r²SCAN gives orthorhombic Rh$_5$Ga$_6$ [Immm, no. 71] a Rh 4d partial density of states at the Fermi level per eV per Rh atom of 0.37, a Ga 4s partial density of states at the Fermi level per eV per Ga atom of 0.033 and a Ga 4p partial density of states at the Fermi level per eV per Ga atom of 0.18. r2SCAN+U+rVV10 gives TlGeVI6 [P312] a m$_h$* (ab plane) of 3.5 m₀ and a hole effective mass along the c axis of 4.0 m₀. r²SCAN predicts that orthorhombic RbPbNpO$_6$ [Imma, no. 74] has a formation energy of -1.98 eV atom⁻¹. r2SCAN+rVV10 predicts that monoclinic Ba$_2$CdO$_2$I$_2$ [C2/m, no. 12] has an E$_{hull}$ of 0.0 meV/atom, a cohesive energy of 4.23 eV atom⁻¹, a crystal density of 5.66 g/cm³ and a formation energy per atom including spin-orbit coupling of -2.162 eV atom⁻¹. r2SCAN+rVV10 predicts that monoclinic Ca$_5$GaBr$_5$ [C2/m, no. 12] has a formation energy of -1.67 eV atom⁻¹. r²SCAN gives the Mössbauer signal from 121Sb nuclei in tetragonal CaPt$_4$Sb$_2$ [P4$_2$/mnm, no. 136] a Sb Mössbauer shift δ (w.r.t. InSb) of 2.16 mm/s, a signed quadrupole coupling constant (QCC) of Sb of -1.67 mm/s, a V$_{zz}$ at the Sb nucleus of 3.82 ×10²¹ V/m² and an asymmetry parameter η of the Sb EFG tensor of 0.22. r2SCAN with HSE06 band edges gives Y on Cs's site in Cs3Y(PO4)2 [P21] (site 2a at 0.33 0.6 0.96) (remark: further charges may be stable) a zero-phonon line energy E$_{ZPL}$ for capture of a hole by the defect with charge +1 of 4.85 eV, a lattice relaxation energy for hole capture by the +1 charge state of 1.17 eV, a mean phonon energy of the q → q + 1 hole-capture transition with q = +1 of 44 meV, a classical NMP hole-capture barrier (initial charge state +1) of 2.89 eV, a peak emission energy E$_{em}$ for hole capture at charge +1 (if radiative) of 3.68 eV and an emission FWHM at 300 K for hole capture in charge state +1 of 0.64 eV. r2SCAN+rVV10 predicts that triclinic C$_{16}$H$_{13}$ClO$_3$S [P$\bar{1}$, no. 2] has an electron occupation of the 3p subshell per sulfur atom of 1.6, an occupied S 3p band center relative to the valence band maximum of -7.49 eV, an electron occupation of the 3p subshell per chlorine atom of 5.1 and an occupied Cl 3p band center relative to the valence band maximum of -3.44 eV.